Calculated properties

r²SCAN predicts that AgMnVO$_4$ (Pnma) has a magnetic moment of 0.00 μB/formula unit. r²SCAN gives RbLaO$_2$ (R$\bar{3}$m) a magnetic moment of 0.00 μB/formula unit. r²SCAN gives ZnMoO$_4$ (I$\bar{4}$) a magnetic moment of 0.00 μB/formula unit. r²SCAN gives Y$_4$Sb$_3$Se (R$\bar{3}$m) a magnetic moment of 0.00 μB/formula unit.